Calculations on USiO4 (I41/amd) with r2SCAN+U yield an energy above hull of 0.0 meV/atom and a density of 7.14 g/cm³. Experimentally, it has a density of 7.155 g/cm³ (coffinite (zircon type), 298 K, X-ray diffraction).